DFT-PBEsol gives tetragonal AlTiN (space group I-4m2) a lowest optical phonon at the zone centre (negative if imaginary) of 144.9 cm⁻¹.
DFT-r2SCAN gives hexagonal caesium tetrafluoroargentate(III) (CsAgF<sub>4</sub>) (space group P-62m) a largest atomic moment of 0.71 μB, a magnetisation of 0.00 T and a lead of parallel spins over the best other order of -62 meV per magnetic atom.
an optimally tuned hybrid (PBE-based) predicts that demicheleite-(I) (BiSI) (space group Pnma) has a tuned share of exact exchange at short range of 33.9 % and a spread of the Wannier function that it's tuned on of 3.06 Å².
DFT-HSE06 predicts that monoclinic AgTe<sub>2</sub>I (space group P2<sub>1</sub>/c) has a calculated least direct gap of 1.70 eV.
DFT-r2SCAN gives orthorhombic Hg<sub>2</sub>LaF<sub>7</sub> (space group Imm2) a density of 8.18 g/cm³ and a cohesive energy of 3.80 eV/atom.
r2SCAN+rVV10 gives BaCaCl8 (space group C2/m) an energy above competing phases of 63 meV/atom.
PBE0 predicts that orthorhombic AlY<sub>2</sub>ScN<sub>4</sub> (space group Cmmm) has a calculated smallest direct gap of 2.156 eV.
DFT-r2SCAN predicts that In2GaAlP4 (space group R3m) has a calculated widest gap near the Fermi level of 1.249 eV and a calculated gap between filled and empty levels of 1.249 eV. As measured, Al0.25Ga0.25In0.5P (alloy, F-43m) has a band gap of 2.25 eV (disordered alloy, at direct-indirect crossover composition).
DFT-HSE06 gives monoclinic SnGeTe<sub>2</sub> (space group Cm) a calculated band gap of 0.6 eV.
DFT-HSE06 gives monoclinic Ga<sub>2</sub>GeO<sub>5</sub> (space group C2/c) a calculated least direct gap of 4.52 eV.
DFT-r2SCAN predicts that Na2Ag2Sn (space group Fdd2) has a density of 5.01 g/cm³ and a cohesive energy of 2.37 eV/atom.
r2SCANh predicts that tetragonal double perovskite WCdSr<sub>2</sub>O<sub>6</sub> has a calculated least direct gap of 4.45 eV, a density of 6.96 g/cm³ and an energy above competing phases of 17 meV/atom.